## Ge3Sn8C in #156
r2SCAN meta-GGA results
cell volume V (Z = 1): 346.1 Å³

## TiNiAl4 in F222
HSE06 hybrid DFT results
cell volume V (24 atoms): 358.0 Å³
volume per atom: 14.92 Å³

## Ti3SiGe4 in #156
GGA-PBEsol results
unit cell volume (Z = 1): 189.4 Å³
volume per atom: 23.68 Å³

## Zr-Ti-Cu-Ga compound ZrTi2CuGa2 in #139
HISS results
unit cell volume: 386.6 Å³
number of formula units Z: 4

## Gd2CN2O2 in #164
r2SCAN meta-GGA results
conventional cell volume: 101.7 Å³
number of atoms in the cell: 7
volume per atom: 14.54 Å³

## body-centered cubic wolfram
MACE-MPA-0 (machine-learned potential) results
volume of the unit cell (2 atoms): 32.00 Å³

## Mg-Sc-Ru compound Mg3Sc4Ru in #123
r2SCAN meta-GGA results
unit-cell volume: 174.4 Å³
number of atoms in the cell: 8
volume per atom: 21.80 Å³

## C14H12F3NO4 in #2
r2SCAN+rVV10 results
cell volume V: 656.9 Å³
number of formula units Z: 2
volume per atom: 9.660 Å³